Calculations on ordered HgSe0.25S0.25Te0.5 in I-4 with SevenNet-l3i5 (machine-learned potential) yield a volume of 32.7 Å³ per atom. With r2SCAN+SOC, we obtain for CaAg2TiS4 in I-42m a valence spin splitting of 15 meV, a valence spin splitting coefficient α of 0.26 eV Å and a conduction spin splitting of 0.00 meV.